At the r2SCAN meta-GGA level, RuTaO4 (space group I41md, tetragonal) shows a unit cell volume of 269.0 Å³ and a number of atoms in the cell of 24. At the r2SCAN meta-GGA level, MgCdSi (space group Pm) shows a unit cell volume of 1656 Å³ and a number of atoms in the cell of 78. At the HSE06 hybrid DFT level, monoclinic Y2WO6 shows a unit cell volume (Z = 4) of 445.7 Å³ and a volume per atom of 12.38 Å³. At the PET-OMAD-S (machine-learned potential) level, SnSb (space group P-6m2) shows a unit cell volume of 52.36 Å³ and a number of atoms in the cell of 2. At the DFT-LDA level, CuYS2 (space group P-4m2, tetragonal) shows a unit cell volume of 87.05 Å³, a number of formula units Z of 1 and a volume per atom of 21.76 Å³. According to rev-vdW-DF2, Zr3SSe5 (space group Cm, monoclinic) has a unit cell volume (18 atoms) of 445.2 Å³. According to DFT (PBE), NbO2 (space group C2/m, monoclinic) has a unit cell volume (24 atoms) of 330.3 Å³. At the DFT (PBEsol) level, Cu2InGaSe4 (space group I-4, tetragonal) shows a unit cell volume of 386.8 Å³ and a number of formula units Z of 2.